Computed values

formula & space group & measured & method & position of the strongest infrared absorption band [1/cm] & integrated IR intensity (strongest peak) [km/mol] & infrared intensity sum [km/mol] & frequency of the highest polar LO mode [1/cm] \\
\hline
Ag2BiAlS4 & Pmn21 & - & r²SCAN & 437 & 1076 & 3335 & 482 \\
MgO & Fm-3m & zone-centre LO phonon 730 cm⁻¹ (NaCl type, infrared reflectivity oscillator fit) & r²SCAN & 399 & 1187 & 1187 & 719 \\
WSnCu6Se8 & F-43m & - & r²SCAN & 223 & 405 & 916 & 288 \\
NaTl3Cu4Te2O12 & C2/m & - & r2SCAN and HSE06 & 459 & 2357 & 11968 & 712 \\
Bi2FeO7Se2Cl3 & P21/m & - & r2SCAN+U+rVV10 and HSE06 & 501 & 2077 & 11480 & 847 \\
Ba3Sc2O5F2 & I4/mmm & - & r²SCAN & 305 & 4115 & 9178 & 747 \\
Ag2BaO4 & I41/a & - & r²SCAN & 582 & 1205 & 3136 & 636 \\
MnBaS2 & Pnma & - & r2SCAN+rVV10 and HSE06 & 302 & 328 & 1284 & 411 \\
Pb2AgBr5 & C2/c & - & r2SCAN+rVV10 and r2SCAN & 61 & 232 & 1181 & 155 \\
K3Zn2F7 & I4/mmm & - & r²SCAN & 195 & 686 & 2283 & 484 \\
Li2O2 & Pnma & - & r²SCAN & 273 & 368 & 1306 & 873 \\
GdFeO3-type VTmO3 & - & - & r2SCAN+U and HSE06 & 383 & 667 & 4794 & 750 \\
Sr3NaSbO6 & R-3c & - & r²SCAN & 353 & 1508 & 6328 & 644 \\
GeO2 & Ama2 & - & r²SCAN & 842 & 410 & 1772 & 968 \\
CaSb2F8 & C2/m & - & r2SCAN+rVV10 and r2SCAN & 335 & 1021 & 3854 & 602 \\
InPdF6 & P-1 & - & r2SCAN and HSE06 & 530 & 594 & 2187 & 628 \\